Calculated properties

HSE06 gives orthorhombic NiAlW2 (space group Pmm2) a unit cell volume of 56.93 Å³ and a number of formula units Z of 1. PBEsol predicts that monoclinic W2NbTi3C6 (space group C2/m) has a unit cell volume of 243.6 Å³ and a number of atoms in the cell of 24. r2SCAN predicts that orthorhombic Tl2O3 (space group Pnma) has a volume of the unit cell (20 atoms) of 304.6 Å³ and a volume per atom of 15.23 Å³. PBEsol predicts that monoclinic PbSi3Sn4 (space group Cm) has a cell volume V of 471.0 Å³, a number of formula units Z of 2 and a volume per atom of 29.44 Å³. SOGGA gives tetragonal Pd8Fe (space group I4/mmm) a unit cell volume of 254.0 Å³ and a number of formula units Z of 2. PET-OMat-S (machine-learned potential) gives tetragonal Pd6MnSc (space group P4/mmm) a unit cell volume (8 atoms) of 124.6 Å³ and a volume per atom of 15.57 Å³. PET-MAD-S 1.6 (machine-learned potential) gives CaAl2Si2-type Cd2BaAs2 a volume of the unit cell (Z = 1) of 138.4 Å³. optB88-vdW predicts that Rb2CuAgZn2S4 (space group C2/m) has a cell volume (Z = 2) of 478.1 Å³.